Calculated properties

Calculations on Ag1 Ca6 Pd5 (Cmmm, no. 65) with r2SCAN yield an energy above the convex hull of 20 meV per atom, an E_coh of 3.59 eV per atom, a DOS at the Fermi level of 0.29 per eV per atom, a bare linear specific-heat coefficient γb of 8.2 mJ/(mol K²) and a crystal density of 5.53 g/cm³. Calculations on AgSnTeS4 (Imma) with r2SCAN yield an energy above the convex hull of 122 meV per atom, an E_coh of 3.01 eV per atom, a DOS at the Fermi level of 0.33 per eV per atom, a bare linear specific-heat coefficient γb of 5.46 mJ/(mol K²), a crystal density of 4.76 g/cm³ and a heat of formation with spin-orbit effects included of -0.119 eV per atom. With r2SCAN, we obtain for Au2 Pd5 Pt1 (Pbam, no. 55) an energy above the convex hull of 24 meV per atom, an E_coh of 4.17 eV per atom, a DOS at the Fermi level of 1.14 per eV per atom, a bare linear specific-heat coefficient γb of 21.44 mJ/(mol K²), a crystal density of 14.94 g/cm³ and a heat of formation with spin-orbit effects included of -0.055 eV per atom. With r²SCAN+rVV10, we obtain for Sc5 Te6 (P-3m1, no. 164) an energy above the convex hull of 0.0 meV per atom, an E_coh of 4.72 eV per atom, a DOS at the Fermi level of 0.51 per eV per atom, a bare linear specific-heat coefficient γb of 13.3 mJ/(mol K²), a crystal density of 5.49 g/cm³ and a heat of formation with spin-orbit effects included of -1.434 eV per atom. Calculations on Ag2 Ca6 Mg1 (Immm, no. 71) with r2SCAN yield an energy above the convex hull of 10 meV per atom, an E_coh of 2.39 eV per atom, a DOS at the Fermi level of 0.89 per eV per atom, a bare linear specific-heat coefficient γb of 18.81 mJ/(mol K²) and a crystal density of 2.69 g/cm³. With r2SCAN, we obtain for Hf1 Rh5 Zr2 (Pbam, no. 55) an energy above the convex hull of 0.0 meV per atom, an E_coh of 6.52 eV per atom, a DOS at the Fermi level of 0.39 per eV per atom, a bare linear specific-heat coefficient γb of 7.36 mJ/(mol K²), a crystal density of 11.14 g/cm³ and a heat of formation with spin-orbit effects included of -0.901 eV per atom. With r2SCAN, we obtain for Cu1 La4 Rh2 (Cm, no. 8) an energy above the convex hull of 47 meV per atom, an E_coh of 4.87 eV per atom, a DOS at the Fermi level of 0.74 per eV per atom, a bare linear specific-heat coefficient γb of 12.18 mJ/(mol K²) and a crystal density of 7.11 g/cm³. Calculations on Al1 Ca2 Ni3 P4 (P-4m2, no. 115) with r2SCAN yield an energy above the convex hull of 104 meV per atom, an E_coh of 4.37 eV per atom, a DOS at the Fermi level of 0.30 per eV per atom, a bare linear specific-heat coefficient γb of 7.0 mJ/(mol K²) and a crystal density of 4.51 g/cm³.